Calculated properties

Within BEEF-vdW, HfZr3O8 (P1) is found to have a formation energy referenced to the P21/c phases of HfO2 and ZrO2 of 0.683 meV atom⁻¹.